{"compound": "orthorhombic AgHg2BS4", "space_group": "Pmn21", "system": "point defect Li_Hg", "method": "r2SCAN, against HSE06's band edges", "defect's donor level, below the conduction-band bottom [eV]": 1.34, "defect's acceptor level, above the valence-band top [eV]": 0.30, "defect's deepest level, from the nearer band edge [eV]": 0.30}
{"compound": "ZnIn2SnO6", "space_group": "R3", "system": "Ni on Sn's site", "method": "r2SCAN, against HSE06's band edges", "defect's donor level, below the conduction-band bottom [eV]": 2.12, "defect's acceptor level, above the valence-band top [eV]": 2.43, "defect's deepest level, from the nearer band edge [eV]": 0.85}
{"compound": "tetragonal Ga4SnSb2Te", "space_group": "I-42m", "system": "point defect Na_i", "method": "a hydrogen-like model (on r2SCAN+rVV10's band mass)", "remark": "a hydrogen-like estimate", "defect's donor level, below the conduction-band bottom [eV]": 0.00, "defect's deepest level, from the nearer band edge [eV]": 0.00}
{"compound": "LiNbO3-type LiTaO3", "system": "point defect Rh_Ta", "method": "r2SCAN, against HSE06's band edges", "defect's donor level, below the conduction-band bottom [eV]": 3.57, "defect's acceptor level, above the valence-band top [eV]": 2.15, "defect's deepest level, from the nearer band edge [eV]": 2.58}
{"compound": "BeZnSi2P4", "space_group": "I-4", "system": "interstitial Se", "method": "r2SCAN, against HSE06's band edges", "defect's donor level, below the conduction-band bottom [eV]": 1.42, "defect's deepest level, from the nearer band edge [eV]": 0.56}
{"compound": "luzonite Ga3AlAs4", "space_group": "P-43m", "system": "Si on Ga's site", "method": "a hydrogen-like model (on r2SCAN's band mass)", "remark": "a hydrogen-like estimate", "defect's donor level, below the conduction-band bottom [eV]": 0.01, "defect's deepest level, from the nearer band edge [eV]": 0.01}
{"compound": "tetragonal InAsS4", "space_group": "I-4", "system": "point defect O_i", "method": "r2SCAN, against HSE06's band edges", "remark": "relaxed again to a volume 9% larger than its try's", "defect's donor level, below the conduction-band bottom [eV]": 2.11, "defect's acceptor level, above the valence-band top [eV]": 2.49, "defect's deepest level, from the nearer band edge [eV]": 0.93}
{"compound": "β-InSe", "system": "point defect Mg_In", "method": "r2SCAN+rVV10, against HSE06's band edges", "defect's donor level, below the conduction-band bottom [eV]": 0.82, "defect's acceptor level, above the valence-band top [eV]": 0.38, "defect's deepest level, from the nearer band edge [eV]": 0.38, "peak of the defect's emission [eV]": 0.65, "defect's classical barrier to capture [eV]": 0.30}
{"compound": "tetragonal Ag3Hg2In3Te8", "space_group": "P-4", "system": "point defect Br_i", "method": "a hydrogen-like model (on r2SCAN+rVV10's band mass)", "remark": "a hydrogen-like estimate", "defect's donor level, below the conduction-band bottom [eV]": 0.01, "defect's deepest level, from the nearer band edge [eV]": 0.01}
{"compound": "HgZn3O4", "space_group": "Pmn21", "system": "Cu on Zn's site", "method": "r2SCAN, against HSE06's band edges", "defect's donor level, below the conduction-band bottom [eV]": 0.41, "defect's deepest level, from the nearer band edge [eV]": 0.41}
{"compound": "cubic In4SnSe4", "space_group": "Pa-3", "system": "point defect Br_i", "method": "a hydrogen-like model (on r2SCAN's band mass)", "remark": "a hydrogen-like estimate", "defect's donor level, below the conduction-band bottom [eV]": 0.01, "defect's deepest level, from the nearer band edge [eV]": 0.01}
{"compound": "SiSeS", "space_group": "P21/c", "system": "Cr on Si's site", "method": "r2SCAN+rVV10, against HSE06's band edges", "defect's donor level, below the conduction-band bottom [eV]": 3.28, "defect's acceptor level, above the valence-band top [eV]": 1.86, "defect's deepest level, from the nearer band edge [eV]": 1.84}